With r2SCAN+rVV10, we obtain for HfSnS3 [Pnma, orthorhombic] a bulk elastic modulus of 33 GPa.

With r2SCAN meta-GGA, we obtain for Ni4FeS4 [I-42m, tetragonal] a bulk elastic modulus of 95 GPa.